r2SCAN+rVV10 gives LiAg2IrF8 (P2/m) an avg. Bader vol. (Li) of 3.6 Å3, an avg. Bader vol. (Ag) of 17.3 Å3, an avg. Bader vol. (Ir) of 12.0 Å3 and an avg. Bader vol. (F) of 14.2 Å3.
DFT (LDA) gives In3BN4 (P-43m) a Poisson's ratio (Hill) of 0.301, a longitudinal wave velocity of the polycrystalline aggregate of 6.488 km s⁻¹, a polycrystalline transverse sound velocity of 3.461 km s⁻¹ and a ΘD (elastic) of 499.7 K.
r2SCAN with HSE06 band edges predicts that K vacancy in KBi4F13 (I-4) (in the growth that favours it most) (remark: further charges may be stable) has a defect formation energy at mid-gap of -1.02 eV.
DFT-r2SCAN gives ZrMn4Al8 (I4/mmm) a mass per unit volume of 4.51 g/cm³, a decomposition energy ΔEd (compound minus competing phases) of 33 meV per atom, an E_coh of 3.99 eV per atom and a DOS at the Fermi level of 0.48 per eV per atom.
DFT-r2SCAN gives K2Na2CeO4 (C2/m) an energy above the ground-state hull of 8 meV per atom, an E_coh of 4.34 eV per atom and a mass per unit volume of 3.40 g/cm³.
DFT-r2SCAN gives RhIr2Pt2 (C2/m) a plasma frequency of 6.51 eV, a Fermi velocity vF (rms) of 4.57 ×10⁵ m/s, a ρ0λ product of 5.82 ×10⁻¹⁶ Ω m², a smallest intraband plasma frequency of 6.35 eV, a maximum Drude plasma frequency of 6.73 eV and a ρλ along the most favorable axis of 5.58 ×10⁻¹⁶ Ω m².
DFT-r2SCAN gives a (110) slab of Zr4MnRh3 (P4/mmm) (t_film = 9.1 Å) a specific surface energy of 1.75 J/m².
DFT-r2SCAN predicts that Ca3La2Si4 (P21/c) has a Vzz(La) of 12.2 ×10²¹ V/m², an asymmetry parameter of the electric field gradient at La of 0.23, a La quadrupolar coupling constant CQ (absolute value) of 60.7 MHz and a maximum lanthanum nuclear quadrupole resonance (NQR) frequency of 12.9 MHz.
DFT-r2SCAN predicts that Ba2SrZn3F12 (R-3m) has an elastic shear modulus of 21.5 GPa, a modulus of elasticity in tension of 58.6 GPa, a Poisson ratio of 0.36, a mass per unit volume of 4.99 g/cm³, an inverse volume compressibility of 69.8 GPa and an AU of 0.53.
DFT-r2SCAN gives HfFe4Cu (F-43m) a magnetic moment of 1.49 μB per atom.
DFT-r2SCAN predicts that Mg3Ni2Ga (Fd-3m) has a spectral position of the reflectivity minimum of 440 nm and a R at the reflectance dip of 55 %.
DFT-r2SCAN predicts that Rh7Sn3 (C2/m) has an elastic stiffness C46 of 5.2 GPa.